Calculated properties

Task: estimate the PBEsol+D3(BJ)-ATM+SOC result for InAlBi2 (space group P-4m2).
Answer: lowest zone-centre optic mode frequency (negative when imaginary) 16.45 cm^-1

Task: estimate the r2SCAN result for L12 FePt3 (space group Pm-3m) (-0.8% (001) biaxial strain) (remark: not the ground state).
Answer: lowest zone-centre optic mode frequency (negative when imaginary) 102.7 cm^-1

Task: estimate the rVV10 result for HfZrS3Te (space group P3m1) (+1.5% (0001) biaxial strain).
Answer: lowest zone-centre optic mode frequency (negative when imaginary) 24.81 cm^-1

Task: estimate the HSE06 result for Ba2SrNa (space group F-43m).
Answer: lowest zone-centre optic mode frequency (negative when imaginary) 58.77 cm^-1

Task: estimate the PBEsol result for YTiN (space group P4/nmm).
Answer: lowest zone-centre optic mode frequency (negative when imaginary) 144.2 cm^-1

Q: What does rev-vdW-DF2 give for LaPtTe (space group P-6m2)?
A: The lowest zone-centre optic mode frequency (negative when imaginary) is -44.85 cm^-1.

Q: What does PBEsol give for Ba2CdTe2F2 (space group P-4m2) (cell parameters taken from Ba2ZnTe2F2)?
A: The lowest zone-centre optic mode frequency (negative when imaginary) is 50.76 cm^-1.

Task: estimate the PET-OMat-S (machine-learned potential) result for MoNiSi2 (space group P4/nmm).
Answer: lowest zone-centre optic mode frequency (negative when imaginary) 135.5 cm^-1

Q: What does PBEsol give for Zr4PdPt (space group P4/mmm)?
A: The lowest zone-centre optic mode frequency (negative when imaginary) is 79.26 cm^-1.

Q: What does r2SCAN give for Sc2HfP2 (space group Immm)?
A: The lowest zone-centre optic mode frequency (negative when imaginary) is 53.84 cm^-1.

Q: What does PBEsol give for In3GaN2As2 (space group Cm) (-0.5% (010) biaxial strain)?
A: The lowest zone-centre optic mode frequency (negative when imaginary) is 41.95 cm^-1.

Task: estimate the PET-MAD-S 1.6 (machine-learned potential) result for CdZn4SeTe4 (space group R3m) (+2.4% (10-10) biaxial strain).
Answer: lowest zone-centre optic mode frequency (negative when imaginary) 26.89 cm^-1

Task: estimate the PBEsol result for LiBaScSb2 (space group I-4m2).
Answer: lowest zone-centre optic mode frequency (negative when imaginary) 69.01 cm^-1

Task: estimate the HSE06 result for kagome iron monogermanide (ε = -3.6% along [1-100], all other strain components zero).
Answer: lowest zone-centre optic mode frequency (negative when imaginary) 96.17 cm^-1

Q: What does HSE06 give for rock-salt indium mononitride (space group Fm-3m) (-3% axial strain in the [110] direction)?
A: The lowest zone-centre optic mode frequency (negative when imaginary) is 217.3 cm^-1.

Q: What does HSE06 give for Cs2KAuF6 (space group Fm-3m) (on the lattice of Cs2KCuF6) (remark: doubtful: a missing or small moment may come from starting with too little spin, or none)?
A: The lowest zone-centre optic mode frequency (negative when imaginary) is -2342 cm^-1.

Q: What does LDA give for L21 TiNi2Ga?
A: The lowest zone-centre optic mode frequency (negative when imaginary) is 122.8 cm^-1.

Q: What does PBEsol give for LiIrTe2 (space group P-3m1)?
A: The lowest zone-centre optic mode frequency (negative when imaginary) is 147.9 cm^-1.

Task: estimate the SevenNet-l3i5 (machine-learned potential) result for MgHg2Zn2O5 (space group R3m).
Answer: lowest zone-centre optic mode frequency (negative when imaginary) 19.21 cm^-1

Task: estimate the HSE06+D3(BJ) result for BiSbAlS4Br (space group Cm).
Answer: lowest zone-centre optic mode frequency (negative when imaginary) 55.73 cm^-1

Task: estimate the HSE06 result for RhPtZnSn (space group Pmmm).
Answer: lowest zone-centre optic mode frequency (negative when imaginary) 80.94 cm^-1

Q: What does r2SCAN give for Cu2PS4 (space group I-42m) (+2.4% biaxial strain in the (001) plane, other dimensions held)?
A: The lowest zone-centre optic mode frequency (negative when imaginary) is 79.89 cm^-1.

Q: What does GFN1-xTB (tight binding) give for rhombohedral dibismuth tritelluride (space group R-3m)?
A: The lowest zone-centre optic mode frequency (negative when imaginary) is 46.10 cm^-1.

Task: estimate the PBEsol result for magnesium orthostannate (space group Imma).
Answer: lowest zone-centre optic mode frequency (negative when imaginary) 108.8 cm^-1